Formula	Symmetry	System	Functional	Remark	Result
rhombohedral Tl3Sr4Li	R-3m	-	r2SCAN meta-GGA	-	N(E_F) with SOC 0.60 per eV per atom
tetragonal RuYLa2Sr	P4/mmm	-	r2SCAN meta-GGA	-	number of interstitial electrons per formula unit 0.09
Pm-3m BaZrO3(100) covered by P21/m HfTe3(001)	-	-	r2SCAN+rVV10	-	shortest distance across the interface 3.25 Å; interfacial dipole -0.12 eV
tetragonal Cu3Si(114) surface	I4/mmm	top layer Cu3Si, then Cu3Si	r2SCAN meta-GGA	-	γ_surf 1.16 J m-2
tetragonal FeCoCuF6	P42nm	-	r2SCAN+U	-	root-mean-square displacement of Cu along one axis at 298 K 0.095 Å; root-mean-square displacement of Co along one axis at 298 K 0.093 Å; root-mean-square displacement of Fe along one axis at 298 K 0.093 Å; root-mean-square displacement of F along one axis at 298 K 0.122 Å
tetragonal Bi2TbO4Cl	P4/mmm	-	HSE06 hybrid DFT	4f levels left out	calculated E_g 2.40 eV
orthorhombic CuSrO2	Cmcm	T/K = 600	r2SCAN meta-GGA	-	a-axis phonon thermal conductivity κ_ph 2.4 W/(m K); phonon thermal conductivity along b 3.3 W/(m K); κ_L along c 5.5 W/(m K)
YCuOSe	P4/nmm	-	MACE-MPA-0 (machine-learned potential)	-	B_0 67 GPa
trigonal PuScCaO6	P-31c	-	r2SCAN shifted to the HSE06 gap	-	refractive index n (λ → ∞) 2.16; optical dielectric constant 4.65; real refractive index (589 nm) 2.26; Δn (long-wavelength limit) 0.206; double refraction for 589 nm light 0.238; Abbe coefficient 13
tetragonal Mo4YNa5O16	I41/a	-	r2SCAN meta-GGA	-	avg. Bader vol. (Na) 8.9 Å^3; avg. Bader vol. (Y) 12.0 Å^3; avg. Bader vol. (Mo) 10.3 Å^3; avg. Bader vol. (O) 16.7 Å^3
triclinic Fe2RbCsBr8	P-1	-	r2SCAN+U+rVV10	-	CBM effective mass 33.00 m_e
orthorhombic OsSb4	C2221	-	DFT (PBEsol)	-	min. optical phonon freq. at Γ (imag. as negative) 61.99 cm-1
MnIn3	P42/mnm	-	r2SCAN meta-GGA	-	B_0 45 GPa
amorphous Ge17S51Te32	-	-	r2SCAN with HSE06's shift	a learned potential made the glass	optical constant n at 1550 nm 2.825
monoclinic Sb3AsS2Se4	Cm	-	r2SCAN+rVV10+SOC	-	atomic volume 25.6 Å³/atom
F-43m GaAs(110) on top of P-4m2 Ga2AsP(100) [zincblende (110)]	-	-	r2SCAN+rVV10 with HSE06 band edges	not checked against measurements	valence-band offset (GaAs minus Ga2AsP) 0.23 eV; conduction-band offset (GaAs minus Ga2AsP) -0.22 eV